Calculated properties

When MgHfZr₂ (space group Pmm2, no. 25) is calculated with PET-MAD-S 1.6 (machine-learned potential), the unit cell volume is 89.85 Å³, the number of atoms in the cell is 4 and the volume per atom is 22.46 Å³.
When Ni₄Sb₃As (space group P6̄m2, no. 187) is calculated with r2SCAN meta-GGA, the unit cell volume is 131.4 Å³, the number of atoms in the cell is 8 and the volume per atom is 16.42 Å³.
We ran r²SCAN+U on BaCo₂Sn₂O₇ (space group C2/m, no. 12) and found that its unit cell volume is 298.3 Å³ and its number of atoms in the cell is 24.
We ran r2SCAN meta-GGA on Sc₃SnO (space group Pm3̄m, no. 221) and found that its unit cell volume is 87.05 Å³, its number of formula units Z is 1 and its volume per atom is 17.41 Å³.
We ran PET-OMat-S+D3(BJ) (machine-learned potential) on W₃MoS₆Te₂ (space group Pm, no. 6) and found that its unit cell volume is 234.2 Å³ and its number of formula units Z is 1.
We ran DFT-LDA on Ba₂CuAgGe₆ (space group Amm2, no. 38) and found that its unit cell volume (20 atoms) is 418.1 Å³.
When WRh3As5 (space group P21/m) is calculated with r²SCAN+rVV10, the unit cell volume is 1206 Å³ and the number of atoms in the cell is 72.
We ran vdW-DF-cx on Cs₂LiAlCl₆ (space group Fm3̄m, no. 225) and found that its unit cell volume (Z = 4) is 983.0 Å³ and its volume per atom is 24.58 Å³.
We ran r²SCAN+U on Mg₂₄Ni₇VO₃₂ (space group Pm3̄m, no. 221) and found that its unit cell volume is 593.3 Å³ and its number of formula units Z is 1.
We ran r2SCAN meta-GGA on Zr₄Ta₄Rh (space group I4/mmm, no. 139) and found that its unit cell volume (18 atoms) is 346.3 Å³ and its volume per atom is 19.24 Å³.
We ran r²SCAN+rVV10 on LaPtCl (space group R3̄m, no. 166) and found that its unit cell volume (hexagonal axes) is 479.0 Å³ and its number of atoms in the cell is 18.
We ran r²SCAN+rVV10 on BaAg₂SnSe₄ (space group I222, no. 23) and found that its unit cell volume is 444.3 Å³, its number of atoms in the cell is 16 and its volume per atom is 27.77 Å³.